Calculated properties

HSE06 + spin-orbit coupling gives hole-type charge carriers in Al2BaSe4 (space group Cccm) a Seebeck coefficient at 300 K (doping 1e+18 per cm³) of 540 μV/K, a Seebeck coefficient at 300 K (doping 1e+19 per cm³) of 347 μV/K, a Seebeck coefficient at 300 K (doping 1e+20 per cm³) of 182 μV/K and a Seebeck coefficient at 300 K (doping 1e+21 per cm³) of 61 μV/K. HSE06 + spin-orbit coupling predicts that electrons as charge carriers in Ta2MgO6 (space group P4_2/mnm) has a Seebeck coefficient at 300 K (doping 1e+18 per cm³) of -668 μV/K, a Seebeck coefficient at 300 K (doping 1e+19 per cm³) of -470 μV/K, a Seebeck coefficient at 300 K (doping 1e+20 per cm³) of -272 μV/K and a Seebeck coefficient at 300 K (doping 1e+21 per cm³) of -85 μV/K. HSE06 + spin-orbit coupling gives hole-type charge carriers in olivine-type Mg2GeS4 a Seebeck coefficient at 300 K (doping 1e+18 per cm³) of 614 μV/K, a Seebeck coefficient at 300 K (doping 1e+19 per cm³) of 417 μV/K, a Seebeck coefficient at 300 K (doping 1e+20 per cm³) of 232 μV/K and a Seebeck coefficient at 300 K (doping 1e+21 per cm³) of 88 μV/K. r2SCAN + spin-orbit coupling predicts that hole-type charge carriers in Sn2ZnMgAs4 (space group I-4) (remark: The undoped crystal's own electrons and holes change the coefficient by 10 μV/K or more up to 10¹⁹ per cm³ at 900 K, and the second set's often at heavier doping and lower temperature too. Those values hang on the gap, and on giving electrons and holes the same relaxation time. r2SCAN usually makes a gap too narrow. HSE06 gives these bands a gap of 0.93 eV) has a Seebeck coefficient at 300 K (doping 1e+18 per cm³) of 456 μV/K, a Seebeck coefficient at 300 K (doping 1e+19 per cm³) of 266 μV/K, a Seebeck coefficient at 300 K (doping 1e+20 per cm³) of 113 μV/K and a Seebeck coefficient at 300 K (doping 1e+21 per cm³) of 44 μV/K. r2SCAN + spin-orbit coupling gives hole-type charge carriers in SnAuMgLi (space group F-43m) (remark: The undoped crystal's own electrons and holes change the coefficient by 10 μV/K or more up to 10²⁰ per cm³ at 300 K, up to 10²¹ at 600 K and up to 10²¹ at 900 K, and the second set's often at heavier doping and lower temperature too. Those values, of which some even have their sign reversed, hang on the overlap, and on giving electrons and holes the same relaxation time. r2SCAN can close a real gap. HSE06 gives these bands no gap) a Seebeck coefficient at 300 K (doping 1e+18 per cm³) of 0 μV/K, a Seebeck coefficient at 300 K (doping 1e+19 per cm³) of 0 μV/K, a Seebeck coefficient at 300 K (doping 1e+20 per cm³) of 0 μV/K and a Seebeck coefficient at 300 K (doping 1e+21 per cm³) of 1 μV/K. r2SCAN + spin-orbit coupling predicts that electrons as charge carriers in Au2PtF6 (space group P2_1/c) (remark: The undoped crystal's own electrons and holes change the coefficient by 10 μV/K or more up to 10¹⁹ per cm³ at 600 K and up to 10²⁰ at 900 K, and the second set's often at heavier doping and lower temperature too. Those values, of which some even have their sign reversed, hang on the gap, and on giving electrons and holes the same relaxation time. r2SCAN usually makes a gap too narrow. HSE06 gives these bands a gap of 1.52 eV) has a Seebeck coefficient at 300 K (doping 1e+18 per cm³) of -656 μV/K, a Seebeck coefficient at 300 K (doping 1e+19 per cm³) of -458 μV/K, a Seebeck coefficient at 300 K (doping 1e+20 per cm³) of -264 μV/K and a Seebeck coefficient at 300 K (doping 1e+21 per cm³) of -94 μV/K. r2SCAN + spin-orbit coupling predicts that electrons as charge carriers in PbO (space group Pnma) has a Seebeck coefficient at 300 K (doping 1e+18 per cm³) of -443 μV/K, a Seebeck coefficient at 300 K (doping 1e+19 per cm³) of -254 μV/K, a Seebeck coefficient at 300 K (doping 1e+20 per cm³) of -108 μV/K and a Seebeck coefficient at 300 K (doping 1e+21 per cm³) of -27 μV/K. r2SCAN + spin-orbit coupling gives electrons as charge carriers in C18H12N6O4Zn (space group C2) (remark: The electrons are so heavy that they may hop rather than move in bands, which the calculation assumes) a Seebeck coefficient at 300 K (doping 1e+18 per cm³) of -703 μV/K, a Seebeck coefficient at 300 K (doping 1e+19 per cm³) of -505 μV/K, a Seebeck coefficient at 300 K (doping 1e+20 per cm³) of -306 μV/K and a Seebeck coefficient at 300 K (doping 1e+21 per cm³) of -104 μV/K. r2SCAN + spin-orbit coupling gives electrons in YCuMgSe3 (space group P21/m) (remark: The undoped crystal's own electrons and holes change the coefficient by 10 μV/K or more up to 10¹⁸ per cm³ at 900 K, and the second set's often at heavier doping and lower temperature too. Those values hang on the gap, and on giving electrons and holes the same relaxation time. r2SCAN usually makes a gap too narrow) a Seebeck coefficient at 300 K (doping 1e+18 per cm³) of -408 μV/K, a Seebeck coefficient at 300 K (doping 1e+19 per cm³) of -217 μV/K and a Seebeck coefficient at 300 K (doping 1e+20 per cm³) of -71 μV/K. HSE06 + spin-orbit coupling predicts that hole-type charge carriers in C4H12CaO10 (space group P-1) (remark: The holes are so heavy that they may hop rather than move in bands, which the calculation assumes) has a Seebeck coefficient at 300 K (doping 1e+18 per cm³) of 697 μV/K, a Seebeck coefficient at 300 K (doping 1e+19 per cm³) of 498 μV/K and a Seebeck coefficient at 300 K (doping 1e+20 per cm³) of 300 μV/K. HSE06 + spin-orbit coupling gives hole-type charge carriers in GaGeS (space group R-3m) a Seebeck coefficient at 300 K (doping 1e+18 per cm³) of 398 μV/K, a Seebeck coefficient at 300 K (doping 1e+19 per cm³) of 203 μV/K and a Seebeck coefficient at 300 K (doping 1e+20 per cm³) of 53 μV/K. r2SCAN + spin-orbit coupling gives hole-type charge carriers in PtSe4 (space group P2_1/c) (remark: The undoped crystal's own electrons and holes change the coefficient by 10 μV/K or more up to 10²¹ per cm³ at 300 K, up to 10²¹ at 600 K and up to 10²¹ at 900 K, and the second set's often at heavier doping and lower temperature too. Those values, of which some even have their sign reversed, hang on the overlap, and on giving electrons and holes the same relaxation time. r2SCAN can close a real gap. HSE06 gives these bands no gap) a Seebeck coefficient at 300 K (doping 1e+18 per cm³) of -11 μV/K, a Seebeck coefficient at 300 K (doping 1e+19 per cm³) of -10 μV/K, a Seebeck coefficient at 300 K (doping 1e+20 per cm³) of -8 μV/K and a Seebeck coefficient at 300 K (doping 1e+21 per cm³) of 12 μV/K. r2SCAN + spin-orbit coupling predicts that electrons in Sc2(CO3)3 (space group I213) (remark: The electrons are so heavy that they may hop rather than move in bands, which the calculation assumes) has a Seebeck coefficient at 300 K (doping 1e+18 per cm³) of -811 μV/K, a Seebeck coefficient at 300 K (doping 1e+19 per cm³) of -613 μV/K, a Seebeck coefficient at 300 K (doping 1e+20 per cm³) of -414 μV/K and a Seebeck coefficient at 300 K (doping 1e+21 per cm³) of -219 μV/K. r2SCAN + spin-orbit coupling gives electrons as charge carriers in NbAgCs2S4 (space group Fddd) a Seebeck coefficient at 300 K (doping 1e+18 per cm³) of -688 μV/K, a Seebeck coefficient at 300 K (doping 1e+19 per cm³) of -490 μV/K, a Seebeck coefficient at 300 K (doping 1e+20 per cm³) of -292 μV/K and a Seebeck coefficient at 300 K (doping 1e+21 per cm³) of -110 μV/K. HSE gives holes in Ge3Si2O(PO4)6 (space group P-31c) (remark: The holes are so heavy that they may hop rather than move in bands, which the calculation assumes) a Seebeck coefficient at 300 K (doping 1e+18 per cm³) of 730 μV/K, a Seebeck coefficient at 300 K (doping 1e+19 per cm³) of 531 μV/K and a Seebeck coefficient at 300 K (doping 1e+20 per cm³) of 333 μV/K. r2SCAN + spin-orbit coupling gives hole-type charge carriers in Sr2Zn3P2O14Te2 (space group P2_1/c) (remark: The holes are so heavy that they may hop rather than move in bands, which the calculation assumes) a Seebeck coefficient at 300 K (doping 1e+18 per cm³) of 765 μV/K, a Seebeck coefficient at 300 K (doping 1e+19 per cm³) of 566 μV/K, a Seebeck coefficient at 300 K (doping 1e+20 per cm³) of 367 μV/K and a Seebeck coefficient at 300 K (doping 1e+21 per cm³) of 163 μV/K. r2SCAN + spin-orbit coupling predicts that electrons as charge carriers in SnGa2Te (space group I-42d) (remark: The undoped crystal's own electrons and holes change the coefficient by 10 μV/K or more up to 10¹⁸ per cm³ at 600 K and up to 10¹⁹ at 900 K, and the second set's often at heavier doping and lower temperature too. Those values hang on the gap, and on giving electrons and holes the same relaxation time. r2SCAN usually makes a gap too narrow. HSE06 gives these bands a gap of 0.56 eV) has a Seebeck coefficient at 300 K (doping 1e+18 per cm³) of -85 μV/K, a Seebeck coefficient at 300 K (doping 1e+19 per cm³) of -88 μV/K and a Seebeck coefficient at 300 K (doping 1e+20 per cm³) of -86 μV/K. r2SCAN + spin-orbit coupling predicts that hole-type charge carriers in In3Ru (space group P4_2/mnm) (remark: The undoped crystal's own electrons and holes change the coefficient by 10 μV/K or more up to 10¹⁹ per cm³ at 600 K and up to 10²⁰ at 900 K, and the second set's often at heavier doping and lower temperature too. Those values hang on the gap, and on giving electrons and holes the same relaxation time. HSE06 gives these bands a gap of 0.56 eV) has a Seebeck coefficient at 300 K (doping 1e+18 per cm³) of 502 μV/K, a Seebeck coefficient at 300 K (doping 1e+19 per cm³) of 307 μV/K, a Seebeck coefficient at 300 K (doping 1e+20 per cm³) of 135 μV/K and a Seebeck coefficient at 300 K (doping 1e+21 per cm³) of 54 μV/K. r2SCAN + spin-orbit coupling predicts that electrons in BaMg2Ge2 (space group I4/mmm) (remark: The undoped crystal's own electrons and holes change the coefficient by 10 μV/K or more up to 10²¹ per cm³ at 300 K, up to 10²¹ at 600 K and up to 10²¹ at 900 K, and the second set's often at heavier doping and lower temperature too. Those values hang on the overlap, and on giving electrons and holes the same relaxation time. r2SCAN can close a real gap. HSE06 gives these bands no gap) has a Seebeck coefficient at 300 K (doping 1e+18 per cm³) of -1 μV/K, a Seebeck coefficient at 300 K (doping 1e+19 per cm³) of -2 μV/K, a Seebeck coefficient at 300 K (doping 1e+20 per cm³) of -4 μV/K and a Seebeck coefficient at 300 K (doping 1e+21 per cm³) of -35 μV/K. HSE06 + spin-orbit coupling gives holes in Bi2Se2S (space group R-3m) a Seebeck coefficient at 300 K (doping 1e+18 per cm³) of 243 μV/K, a Seebeck coefficient at 300 K (doping 1e+19 per cm³) of 122 μV/K, a Seebeck coefficient at 300 K (doping 1e+20 per cm³) of 87 μV/K and a Seebeck coefficient at 300 K (doping 1e+21 per cm³) of 42 μV/K. r2SCAN + spin-orbit coupling predicts that electrons in Ba3Lu2O6 (space group I4/mmm) has a Seebeck coefficient at 300 K (doping 1e+18 per cm³) of -545 μV/K, a Seebeck coefficient at 300 K (doping 1e+19 per cm³) of -347 μV/K, a Seebeck coefficient at 300 K (doping 1e+20 per cm³) of -151 μV/K and a Seebeck coefficient at 300 K (doping 1e+21 per cm³) of -21 μV/K. r2SCAN + spin-orbit coupling predicts that hole-type charge carriers in SrH2 (space group P6_3/mmc) has a Seebeck coefficient at 300 K (doping 1e+18 per cm³) of 423 μV/K, a Seebeck coefficient at 300 K (doping 1e+19 per cm³) of 229 μV/K and a Seebeck coefficient at 300 K (doping 1e+20 per cm³) of 72 μV/K. HSE06 + spin-orbit coupling predicts that hole-type charge carriers in PtCaSr3O6 (space group R-3c) (remark: The holes are so heavy that they may hop rather than move in bands, which the calculation assumes) has a Seebeck coefficient at 300 K (doping 1e+18 per cm³) of 733 μV/K, a Seebeck coefficient at 300 K (doping 1e+19 per cm³) of 535 μV/K, a Seebeck coefficient at 300 K (doping 1e+20 per cm³) of 338 μV/K and a Seebeck coefficient at 300 K (doping 1e+21 per cm³) of 149 μV/K. HSE06 + spin-orbit coupling predicts that electrons as charge carriers in Ga4La3Cl (space group I4/mcm) has a Seebeck coefficient at 300 K (doping 1e+18 per cm³) of -4 μV/K, a Seebeck coefficient at 300 K (doping 1e+19 per cm³) of -4 μV/K, a Seebeck coefficient at 300 K (doping 1e+20 per cm³) of -4 μV/K and a Seebeck coefficient at 300 K (doping 1e+21 per cm³) of 0 μV/K.